Computed values

* Ni6IrZn (P4/mmm): r2SCAN nearest neighbours (Ni–Ni) 2.51 Å, nearest neighbours (Ni–Zn) 2.51 Å, nearest neighbours (Ni–Ir) 2.53 Å
* Y2AgZnAs2O2 (P-4m2): r2SCAN nearest neighbours (Y–O) 2.24 Å, nearest neighbours (Ag–As) 2.62 Å, nearest neighbours (Zn–As) 2.62 Å
* TlMnBr6 (C2/m): r²SCAN+U+rVV10 nearest neighbours (Mn–Br) 2.48 Å, nearest neighbours (Tl–Br) 2.66 Å
* KNaPuF6 (P-31c): r2SCAN nearest neighbours (Pu–F) 2.16 Å, nearest neighbours (Na–F) 2.30 Å, nearest neighbours (K–F) 2.67 Å
* Ni4RhGa5 (P4/mmm): r2SCAN nearest neighbours (Ni–Ga) 2.49 Å, nearest neighbours (Rh–Ga) 2.59 Å
* La6CSe3S2 (C2/m): r²SCAN+rVV10 nearest neighbours (La–C) 2.72 Å, nearest neighbours (La–S) 2.92 Å, nearest neighbours (La–Se) 3.03 Å
* RbTl2CdF5 (Immm): r2SCAN nearest neighbours (Cd–F) 2.17 Å, nearest neighbours (Tl–F) 2.62 Å, nearest neighbours (Rb–F) 3.13 Å
* SnSbO4 (Cmmm): r2SCAN nearest neighbours (Sb–O) 1.98 Å, nearest neighbours (Sn–O) 2.07 Å
* Nb6FeAs2 (P-62m): r2SCAN nearest neighbours (Nb–Fe) 2.46 Å, nearest neighbours (Nb–As) 2.71 Å
* TlYbInTe3 (Cmcm): r²SCAN+rVV10 nearest neighbours (In–Te) 2.77 Å, nearest neighbours (Yb–Te) 3.16 Å, nearest neighbours (Tl–Te) 3.51 Å
* Cs2La2PaSe6 (C2/m): r²SCAN+rVV10 nearest neighbours (Pa–Se) 2.87 Å, nearest neighbours (La–Se) 3.01 Å, nearest neighbours (Cs–Se) 3.62 Å
* Rb3NdY2S6 (C2/m): r²SCAN+rVV10 nearest neighbours (Y–S) 2.77 Å, nearest neighbours (Nd–S) 2.85 Å, nearest neighbours (Rb–S) 3.27 Å
* LaCuO3 (Pbcm): r2SCAN nearest neighbours (Cu–O) 1.81 Å, nearest neighbours (La–O) 2.44 Å
* ZnNi2WO6 (R3): r²SCAN+U nearest neighbours (W–O) 1.84 Å, nearest neighbours (Zn–O) 1.95 Å, nearest neighbours (Ni–O) 2.02 Å
* CaCu2P4 (Fddd): r2SCAN nearest neighbours (P–P) 2.16 Å, nearest neighbours (Cu–P) 2.31 Å, nearest neighbours (Ca–P) 3.00 Å
* LaNi4Al (P-6m2): r2SCAN nearest neighbours (Ni–Ni) 2.41 Å, nearest neighbours (Ni–Al) 2.44 Å, nearest neighbours (La–Ni) 2.98 Å
* CaMoO4 (I41/amd): r2SCAN nearest neighbours (Mo–O) 1.77 Å, nearest neighbours (Ca–O) 2.36 Å
* CuC2N3 (Cmcm): r²SCAN+rVV10 nearest neighbours (C–N) 1.17 Å, nearest neighbours (Cu–N) 1.79 Å
* BaMnPuO6 (P-31c): r2SCAN nearest neighbours (Mn–O) 1.91 Å, nearest neighbours (Pu–O) 2.06 Å, nearest neighbours (Ba–O) 2.69 Å
* Y2NiGe6 (Cmmm): r2SCAN nearest neighbours (Ni–Ge) 2.43 Å, nearest neighbours (Ge–Ge) 2.54 Å, nearest neighbours (Y–Ge) 2.97 Å
* Ba3Al3N5 (P-1): r2SCAN nearest neighbours (Al–N) 1.89 Å, nearest neighbours (Ba–N) 2.63 Å
* MgMn2S4 (P2/m): r2SCAN nearest neighbours (Mn–S) 2.34 Å, nearest neighbours (Mg–S) 2.49 Å
* Sr3ScP3 (Pnma): r²SCAN+rVV10 nearest neighbours (Sc–P) 2.57 Å, nearest neighbours (Sr–P) 3.02 Å
* Sc4CoSe (Pnma): r2SCAN nearest neighbours (Sc–Co) 2.59 Å, nearest neighbours (Sc–Se) 2.84 Å
* Co3In2O8 (C2/m): r²SCAN+U nearest neighbours (Co–O) 1.85 Å, nearest neighbours (In–O) 2.11 Å
* LiRa4Sb3O12 (Im-3m): r2SCAN nearest neighbours (Sb–O) 1.91 Å, nearest neighbours (Li–O) 2.28 Å, nearest neighbours (Ra–O) 2.96 Å
* Hf2PdCu3Al2 (P-4m2): r2SCAN nearest neighbours (Hf–Cu) 2.67 Å, nearest neighbours (Cu–Al) 2.68 Å, nearest neighbours (Pd–Al) 2.71 Å
* VPdPtAu (P4mm): r2SCAN nearest neighbours (V–Pt) 2.65 Å, nearest neighbours (V–Pd) 2.69 Å, nearest neighbours (Au–Au) 2.78 Å
* Bi2CuRuO6 (P21/c): r²SCAN+U nearest neighbours (Ru–O) 1.97 Å, nearest neighbours (Cu–O) 2.02 Å, nearest neighbours (Bi–O) 2.24 Å
* InSbTe2 (P21/m): r²SCAN+rVV10 nearest neighbours (Sb–Te) 2.83 Å, nearest neighbours (In–Te) 3.11 Å
* ZrO(SO4) (C2/c): r2SCAN nearest neighbours (S–O) 1.45 Å, nearest neighbours (Zr–O) 1.92 Å
* Ba2RuIrO6 (R-3m): r2SCAN nearest neighbours (Ru–O) 1.98 Å, nearest neighbours (Ir–O) 2.01 Å, nearest neighbours (Ba–O) 2.83 Å